Rh4Fe (I4/m) by HSE06 hybrid DFT (remark: not the ground state) -> cell volume 135.3 Å³, number of atoms in the cell 10
K2TiCl5 (P4/mmm) by r2SCAN meta-GGA -> unit cell volume 233.3 Å³, number of atoms in the cell 8, volume per atom 29.17 Å³
BaAu (Pnma, #62) by r2SCAN meta-GGA -> unit cell volume 267.8 Å³, number of atoms in the cell 8
Pt5Se4 (P21/c) by revTPSS -> conventional cell volume 333.4 Å³, number of formula units Z 2
NbRuB (P-62m) by DFT-LDA -> unit cell volume 106.9 Å³, number of formula units Z 3
TiRu2RhAl2 (P2/m, #10) by rev-vdW-DF2 -> volume of the unit cell 82.74 Å³, number of formula units Z 1, volume per atom 13.79 Å³
EuTi2Ir2 (I4/mmm, #139) by HSE06 hybrid DFT -> cell volume (10 atoms) 197.7 Å³, volume per atom 19.77 Å³
LuPt7 (Fm-3m, #225) by PET-OMAD-S (machine-learned potential) -> unit cell volume 501.2 Å³, number of formula units Z 4